First-principles data

- K3AgCr2O8 in P-3m1: r²SCAN Vzz(Ag) -4.03 ×10²¹ V/m², quadrupole asymmetry parameter for silver 0.00, Vzz(Cr) -1.55 ×10²¹ V/m², quadrupole asymmetry parameter for chromium 0.00, magnitude of the Cr quadrupole coupling constant 5.61 MHz, highest Cr NQR frequency 2.81 MHz
- BeCuO2 in P4_2/mmc, no. 131: r2SCANh maximum local moment m_max 0.68 μ_B, saturation magnetization 0.00 T, energy of the lowest non-ferromagnetic order relative to the ferromagnetic state -8 meV per magnetic atom
- C9H13NO6S in P2_1, no. 4: r2SCAN+rVV10 magnitude of the S quadrupole coupling constant 3.49 MHz, highest S NQR frequency 1.82 MHz
- film of Ba2OTe(001) [P4/nmm] on CuBSe2(110) [I-42d]: r2SCAN+rVV10 work of separation 0.329 J m-2, d_min (film–substrate) 3.31 Å, interfacial dipole energy -0.595 eV
- RhKTe2 in R-3m, no. 166: GGA-PBEsol electron band mass 0.20 m0
- AlCuSTe in Cc, no. 9: HSE bulk modulus B0 68 GPa
- La3Co2(CN)2N in I4/mmm: r²SCAN bulk modulus B0 169 GPa
- Ni3Si4 in R-3m, (11-20) surface, 7.2 Å film: GGA-PBEsol work function Φ 5.0 eV